DFT results

Ca3YTe4 [Cmmm] by Eliashberg theory (on r2SCAN's linear response, with PBEsol's spin-orbit correction) => r2SCAN electronic specific heat coefficient γ, including any spin-orbit correction 6.50 mJ/(mol K²), r2SCAN superconducting critical temperature from the anisotropic Eliashberg equations with any spin–orbit coupling (SOC) correction applied 0.0 K, λ 0.19, superconducting critical temperature Tc from the isotropic Eliashberg equations 0.0 K, electron–phonon coupling constant times mean square phonon energy (r2SCAN, including any spin–orbit correction) 46 meV², Allen-Dynes logarithmic average frequency ωln (r2SCAN, any SOC correction included) 13.6 meV
HgV2(P2O7)2 [P-1] by r2SCAN+U (remark: without LO-TO splitting) => ω_max(Γ) 1269 1/cm